Calculated properties

Task: estimate the r2SCAN meta-GGA result for the iron iridium silicide Fe2IrSi (P4mm, No. 99).
Answer: theoretical electronic band gap 0.00 eV

Q: What does r2SCAN meta-GGA give for Y3Pd2 intermetallic (R-3, No. 148)?
A: The bare intraband plasma frequency ħω_p is 1.91 eV, the smallest eigenvalue of the unscreened plasma frequency tensor is 1.82 eV, the plasmonic quality factor −ε_1/ε_2 at 633 nm is 0.33, the solar energy absorption of an opaque layer is 41 %, the T_lum (film thickness 10 nm) is 33 % and the mean ε2 over 800–2500 nm (interband only, no Drude term) is 41.